Task: estimate the PBEsol+DMFT result for GaRh3 [I4/mmm, #139].
Answer: Sommerfeld parameter γ 7.204 mJ/(mol K²)

Q: What does PBEsol+DMFT give for Ti2TaSiC4 [P3m1, #156] (-4.5% (10-10) biaxial strain)?
A: The Sommerfeld parameter γ is 5.384 mJ/(mol K²).

Q: What does PBEsol+DMFT give for the (11-20) surface of BiSnAuPd [P3m1, #156] (8.6 Å thick)?
A: The Sommerfeld parameter γ is 5.036 mJ/(mol K²).

Q: What does PBEsol+DMFT give for CoRh2Mo [Cmcm, #63]?
A: The Sommerfeld parameter γ is 13.016 mJ/(mol K²).